Computed values

Holes in Mg6ZrO8 (space group Fm-3m) was studied in r²SCAN + spin-orbit coupling, where its thermoelectric power at 300 K and a carrier density of 1e+18 cm⁻³ equals 806 uV/K, its thermoelectric power at 300 K and a carrier density of 1e+19 cm⁻³ equals 608 uV/K, its thermoelectric power at 300 K and a carrier density of 1e+20 cm⁻³ equals 409 uV/K and its thermoelectric power at 300 K and a carrier density of 1e+21 cm⁻³ equals 211 uV/K.
Within r²SCAN + spin-orbit coupling, hole-type charge carriers in RbSn2Cl5 (space group I4/mcm, No. 140) is found to have a thermoelectric power at 300 K and a carrier density of 1e+18 cm⁻³ of 663 uV/K, a thermoelectric power at 300 K and a carrier density of 1e+19 cm⁻³ of 465 uV/K, a thermoelectric power at 300 K and a carrier density of 1e+20 cm⁻³ of 267 uV/K and a thermoelectric power at 300 K and a carrier density of 1e+21 cm⁻³ of 80 uV/K.